DFT results

With r2SCAN meta-GGA, we obtain for Mg3Au4Al4 (Immm) a second-order elastic constant C11 of 118 GPa, a second-order elastic constant C12 of 78.7 GPa, a second-order elastic constant C13 of 85.1 GPa, a second-order elastic constant C22 of 147 GPa, a second-order elastic constant C23 of 69.6 GPa and a second-order elastic constant C33 of 127 GPa.

With r2SCAN meta-GGA, we obtain for Ru4PdGa5 (P4/mmm) a dip position in the reflection spectrum of 630 nm and a reflectance at the dip of 36 %.